We ran r2SCAN on tetragonal Zr2PdH2 (I4/mmm) and found that its cell volume is 129.1 Å³ and its number of atoms in the cell is 10.
When hexagonal In2SeS (P-6m2) is calculated with r²SCAN+rVV10, the cell volume is 224.2 Å³, the number of formula units Z is 2 and the volume per atom is 28.02 Å³.
When orthorhombic BaAg2GeSe2S2 (Fmm2) is calculated with SevenNet-l3i5 (machine-learned potential), the cell volume is 837.3 Å³, the number of atoms in the cell is 32 and the volume per atom is 26.16 Å³.
We ran PET-MAD-S 1.6 (machine-learned potential) on tetragonal BaCdBiF (P4/nmm) and found that its cell volume is 215.8 Å³ and its number of formula units Z is 2.